Simulation summary

CoGa₂Rh₄Zn in P4/mmm, tetragonal by r2SCAN => real part of the dielectric constant at a wavelength of 633 nm 1.9, imaginary part of the relative permittivity at 633 nm 26
ClLa₂Os₂ in P6₃/mmc, hexagonal by r2SCAN+rVV10 => unscreened free-carrier plasma energy ħω_p 2.90 eV, minimum Drude plasma frequency over polarization directions 0.83 eV, energy of the lowest-lying plasmon 11.06 eV, absorptance averaged over the solar spectrum in the opaque limit 57 %, light transmittance τv of a 10 nm layer 39 %, spectral width of the hyperbolic regime 0.00 eV
C₃H₉N₃O₂ in P2₁2₁2₁, orthorhombic by r2SCAN+rVV10 => VB1–VB2 splitting 0.00 eV
Ag₄Al₃Y₂ in Fmmm, orthorhombic by r2SCAN => interband ε2 at 3 eV 12, interband ε2 at 5 eV 7.1
Mn₂SnTi in Fm3̄m, cubic, recoil-free γ-ray resonance absorption by tin-119 by r2SCAN => Sn Mössbauer shift δ (w.r.t. CaSnO₃ or SnO₂) 1.34 mm/s, nuclear quadrupole splitting of Sn 0.00 mm/s
CdHg2Zn3Te6 in Pmm2 by r2SCAN => calculated lowest direct bandgap 0.728 eV
CdI2-type VCl2 in P-3m1 by r2SCAN+U+rVV10 (remark: without LO-TO splitting) => ω_max(Γ) 313 cm-1
N₂O₆Zn in R3̄, rhombohedral, conduction-band electrons by r2SCAN + spin-orbit coupling (remark: The electrons are so heavy that they may hop rather than move in bands, which the calculation assumes) => S (600 K, doping 1e+18 cm⁻³) -839 μV/K, S (600 K, doping 1e+19 cm⁻³) -640 μV/K, S (600 K, doping 1e+20 cm⁻³) -442 μV/K, S (600 K, doping 1e+21 cm⁻³) -248 μV/K
P42/mnm SnO2(100) on Cmcm Ta3N5(001) by r2SCAN+rVV10 with HSE06 band edges => valence band lineup (film measured from the substrate) -2.94 eV, conduction band lineup (film measured from the substrate) -2.32 eV
Ni₂Pt₄Rh₃ in C2/m, monoclinic by r2SCAN => site-resolved magnetic moment (Ni) 1.03 μB
Cu₂MgSiTe₄ in I4̄2m, tetragonal, evaluated at temperature T = 600 K by r2SCAN+rVV10 => phononic part of the thermal conductivity 2.6 W m⁻¹ K⁻¹, isotopically pure κph 2.7 W m⁻¹ K⁻¹, phonon thermal conductivity for a grain size of 100 nm 1.6 W m⁻¹ K⁻¹, lattice component of thermal diffusivity 1.8 mm²/s, CV/V 1.49 MJ/(m³ K), anharmonic phonon line width in % of frequency (heat-capacity-weighted average) 3.8
BPd₂ in Pnnm, orthorhombic, uniaxially strained by +2% along [001], zero transverse strain by PET-OMat-S (machine-learned potential) => energy relative to the unstrained structure 3.924 meV atom⁻¹, uniaxial normal stress (compression negative) 4.738 GPa